* CoInO4 (space group P2_1/c): PBEsol V/N 10.5 Å³/atom
* Sb2AsSe2 (space group C2/m): r2SCAN+rVV10 elastic stiffness constant C46 2.2 GPa
* MoSTe (space group R3m), +2% biaxial strain in the (0001) plane: r2SCAN+D3(BJ) strain energy 10.29 meV atom⁻¹, ⟨σ∥⟩ (tension positive) 3.932 GPa
* Pt2TaTi (space group P4/mmm): r²SCAN spectral width of the indefinite-permittivity range 0.00 eV, average interband contribution to Im(ε) in the 800–2500 nm range 28